compound  symmetry  case  functional  remark  result
CdAl$_4$Sb$_4$S  R3m  vacancy on the cadmium sublattice ($\mathrm{V_{Cd}}$)  r2SCAN+rVV10 with HSE06 band edges  further charges may be stable  unpaired electrons (charge -1) 1; unpaired electrons (charge -2) 0.00
bismuth(III) iodide  P$\bar{3}$1m  tin atom occupying a bismuth lattice site ($\mathrm{Sn_{Bi}}$)  r2SCAN+rVV10 with HSE06 band edges  -  unpaired electrons (charge +1) 0.00; unpaired electrons (charge 0) 1; unpaired electrons (charge -1) 0.00
Y(CN$_2$)F  P2$_1$/m  fluorine interstitial ($\mathrm{F_{i}}$)  r2SCAN with HSE06 band edges  further charges may be stable  unpaired electrons (charge 0) 1; unpaired electrons (charge -1) 0.00
AlSiO$_3$  P$\bar{3}$1m  carbon atom occupying an oxygen lattice site ($\mathrm{C_{O}}$)  r2SCAN with HSE06 band edges  -  unpaired electrons (charge +2) 0.00; unpaired electrons (charge +1) 1; unpaired electrons (charge 0) 0.00; unpaired electrons (charge -1) 1; unpaired electrons (charge -2) 0.00
CaMgB$_{14}$  Imma  aluminum atom occupying a boron lattice site ($\mathrm{Al_{B}}$), Wyckoff position 16j (0.16, 0.06, 0.84)  r2SCAN with HSE06 band edges  -  unpaired electrons (charge +1) 1; unpaired electrons (charge 0) 0.00
NASICON-type rubidium zirconium phosphate  -  zirconium interstitial ($\mathrm{Zr_{i}}$)  r2SCAN with HSE06 band edges  further charges may be stable  unpaired electrons (charge +4) 0.00; unpaired electrons (charge +3) 1; unpaired electrons (charge +1) 1; unpaired electrons (charge 0) 0.00
MgZn7Se8  F-43m  N on Se's site, site 16e at 0.13 0.13 0.13  r2SCAN with HSE06 band edges  further charges may be stable  unpaired electrons (charge 0) 1; unpaired electrons (charge -1) 0.00
HgCdO$_2$  C2/m  vacancy on the mercury sublattice ($\mathrm{V_{Hg}}$)  r2SCAN with HSE06 band edges  The perfect crystal gains by a distortion that a defect or a carrier set off in another calculation, so it is probably unstable at 0 K, and these numbers are for the undistorted form  unpaired electrons (charge +2) 2; unpaired electrons (charge +1) 1; unpaired electrons (charge 0) 0.00; unpaired electrons (charge -2) 0.00
SrAs  P$\bar{6}$2m  germanium atom occupying an arsenic lattice site ($\mathrm{Ge_{As}}$), 4h position, fractional coordinates 1/3, 2/3, 0.21  r2SCAN+rVV10 with HSE06 band edges  -  unpaired electrons (charge +1) 2; unpaired electrons (charge -1) 0.00
Ag3PS4  Pmn21  Ni on Ag's site, site 4b at 0.22 0.3 0.45  r2SCAN with HSE06 band edges  -  unpaired electrons (charge +1) 2; unpaired electrons (charge 0) 1; unpaired electrons (charge -1) 0.00
Sr2ScGaS5  Cmc21  Mg on Ga's site  r2SCAN with HSE06 band edges  -  unpaired electrons (charge +1) 0.00; unpaired electrons (charge 0) 1; unpaired electrons (charge -1) 0.00
Bi2Ge3O9  P63/m  Al on Ge's site  r2SCAN with HSE06 band edges  further charges may be stable  unpaired electrons (charge 0) 1; unpaired electrons (charge -1) 0.00
BaB2Se4  Cccm  Ba vacancy  r2SCAN+rVV10 with HSE06 band edges  -  unpaired electrons (charge 0) 0.00; unpaired electrons (charge -1) 1; unpaired electrons (charge -2) 0.00
Ga$_7$AlO$_{12}$  P$\bar{1}$  magnesium atom occupying an aluminum lattice site ($\mathrm{Mg_{Al}}$)  r2SCAN with HSE06 band edges  further charges may be stable  unpaired electrons (charge 0) 1; unpaired electrons (charge -1) 0.00
MgScGaO$_4$  Imma  lithium atom occupying a magnesium lattice site ($\mathrm{Li_{Mg}}$)  r2SCAN with HSE06 band edges  further charges may be stable  unpaired electrons (charge 0) 1; unpaired electrons (charge -1) 0.00
Föppl-structure dilithium peroxide  -  hydrogen interstitial ($\mathrm{H_{i}}$)  r2SCAN with HSE06 band edges  -  unpaired electrons (charge +1) 0.00; unpaired electrons (charge 0) 1; unpaired electrons (charge -1) 0.00
Na$_2$Ta$_4$O$_{11}$  R$\bar{3}$c  vacancy on the tantalum sublattice ($\mathrm{V_{Ta}}$), Wyck. 6b, frac. coords. 0 0 0  r2SCAN with HSE06 band edges  -  unpaired electrons (charge +1) 0.00; unpaired electrons (charge 0) 1; unpaired electrons (charge -1) 2; unpaired electrons (charge -5) 0.00
Ge7Si9  Pm  Si vacancy, site 1a at 0.13 0 0.12  r2SCAN with HSE06 band edges  -  unpaired electrons (charge 0) 2; unpaired electrons (charge -1) 1
K$_3$(SeO$_4$)F  I4/mcm  oxygen interstitial ($\mathrm{O_{i}}$)  r2SCAN with HSE06 band edges  -  unpaired electrons (charge +1) 1; unpaired electrons (charge 0) 0.00; unpaired electrons (charge -1) 1; unpaired electrons (charge -2) 0.00
Nb2NiRuSn2  I-42d  Nb vacancy  r2SCAN with HSE06 band edges  -  unpaired electrons (charge 0) 1; unpaired electrons (charge -2) 1
RbGaCr$_2$O$_8$  C2/m  barium atom occupying a rubidium lattice site ($\mathrm{Ba_{Rb}}$)  r2SCAN with HSE06 band edges  further charges may be stable  unpaired electrons (charge +1) 0.00; unpaired electrons (charge 0) 1
silver indium tungsten oxide  P2/c  vacancy on the oxygen sublattice ($\mathrm{V_{O}}$), Wyckoff position 4g (0.15, 0.13, 0.62)  r2SCAN with HSE06 band edges  -  unpaired electrons (charge +2) 0.00; unpaired electrons (charge +1) 1; unpaired electrons (charge 0) 0.00; unpaired electrons (charge -1) 1
ScAlO3 perovskite  -  Eu on Sc's site  r2SCAN with HSE06 band edges  -  unpaired electrons (charge +1) 5; unpaired electrons (charge 0) 6; unpaired electrons (charge -1) 7
Y$_3$ScO$_6$  Ia$\bar{3}$  zirconium atom occupying an yttrium lattice site ($\mathrm{Zr_{Y}}$)  r2SCAN with HSE06 band edges  -  unpaired electrons (charge +1) 0.00; unpaired electrons (charge 0) 1; unpaired electrons (charge -1) 0.00